Compound	Symmetry	Case	Theory	Remark	Result
CoI₅Rb₂	#107	-	r2SCAN+U+rVV10	-	site moments (Co) 2.41 μB
AuMgO₃Y	#166	-	DFT (r2SCAN)	-	formation energy -2.58 eV/atom
BaNiSe₂	#129	-	DFT (r2SCAN)	-	bulk over shear modulus 1.94; longitudinal sound speed 3.56 km/s; transverse sound speed 1.97 km/s; mean sound speed 2.19 km/s; Debye temperature 223 K; minimum lattice thermal conductivity 0.49 W/(m K)
CuGaRhZr	#216	-	DFT (r2SCAN)	-	mean Bader basin volume (Zr) 12.9 Å³; mean Bader basin volume (Rh) 19.8 Å³; mean Bader basin volume (Cu) 14.0 Å³; mean Bader basin volume (Ga) 14.6 Å³
tetragonal LaOF(100)/β-SiB₃(110) junction	-	-	r2SCAN+rVV10 with HSE06 band edges	-	valence offset (film less substrate) -2.35 eV; conduction offset (film less substrate) 1.86 eV
Bi₂PSbSr₆	#14	-	r2SCAN+rVV10	-	elastic constant (C11) 44.9 GPa; elastic constant (C12) 26.2 GPa; elastic constant (C13) 19.0 GPa; elastic constant (C22) 61.9 GPa; elastic constant (C23) 20.4 GPa; elastic constant (C33) 44.6 GPa
MgNSbTh	#186	-	DFT (r2SCAN)	another defect is cheaper	energy of the cheapest swap of two unlike atoms 3.30 eV
P6/mmm YSi2(10-11) on P6/mmm TaB2(0001)	-	-	r2SCAN+rVV10	-	work of separation 3.75 J/m²; shortest distance across 2.55 Å; contact potential -0.82 eV
Cr₂Hf	#227	-	DFT (r2SCAN)	-	colour CIELAB (L*) 81; colour CIELAB (b*) 4; colour CIELAB (C*) 4
BaNb₂O₁₁P₂	#167	T = 300 K	DFT (r2SCAN)	-	lattice thermal conductivity (a) 1.7 W/(m K); lattice thermal conductivity (b) 1.7 W/(m K); lattice thermal conductivity (c) 1.2 W/(m K)
AlCa₃FeHf₂O₁₂Si	#122	-	hybrid DFT (HSE06)	-	sizes of the largest moments within atomic spheres (Fe) 3.82 μB; sizes of the largest moments within atomic spheres (O) 0.15 μB
Al₅Co₆Sc	#65	-	DFT (r2SCAN)	-	nearest neighbours (Co–Al) 2.45 Å; nearest neighbours (Sc–Co) 2.53 Å
SeTe(010) surface	#19	slab thickness = 16.4 Å	DFT (PBEsol)	doubtful	density of states within about 0.2 eV of the Fermi level 0.319 states/eV per atom
kyanite-type Al₂GeO₅(010) surface	-	outermost layer Al₂O₄, subsurface AlGe₂O₄	DFT (r2SCAN)	-	empty surface states below conduction bottom 0.16 eV; tensile surface stress averaged over directions -2.4 N/m
C₂NdPa(101̄4) surface	#166	-	RPBE	-	adsorption energy of N by RPBE -1.06 eV
MgPt₄Sc₃	#123	-	DFT (r2SCAN)	metallic, and in good metals electrons carry most of the heat	bulk over shear modulus 3.52; longitudinal sound speed 4.18 km/s; transverse sound speed 1.90 km/s; mean sound speed 2.14 km/s; Debye temperature 247 K; minimum lattice thermal conductivity 0.67 W/(m K)
Na2Fe3F8	C2/m	-	r2SCAN+U	-	magnetisation 0.79 T
In2BiTe	R-3m	-	Meep, on r2SCAN	-	wire-grid extinction ratio at 193 nm 12.1 dB; wire-grid transmittance at 193 nm 25 %
HgSb2Se2Cl2	C2/m	-	r2SCAN+rVV10	-	volume 27.9 Å³/atom
CuMnS₂(110) surface	#12	-	DFT (r2SCAN)	-	work function 5.07 eV
defect spinel O₈Ti₃Zn₂	-	-	DFT (r2SCAN)	-	nearest neighbours (Ti–O) 1.86 Å; nearest neighbours (Zn–O) 1.95 Å
vanadium dibromide	#166	-	r2SCAN+U+rVV10	-	electrons per atom (filled shells, V 3d) 3.7; band centre from the valence band top (filled shells, V 3d) -0.92 eV; electrons per atom (filled shells, Br 4p) 5.4; band centre from the valence band top (filled shells, Br 4p) -3.33 eV
YAlO2S	P4mm	-	SevenNet-l3i5+D3(BJ) (machine-learned potential)	without LO-TO splitting	highest zone-center phonon 639 cm-1
Ni3Sb	P63/mmc	at 5 GPa	PBEsol+DMFT	-	largest lasting moment of a d shell in the paramagnet 0.081 μB; largest instantaneous moment of a d shell 0.969 μB; mass enhancement of the quasiparticles 1.464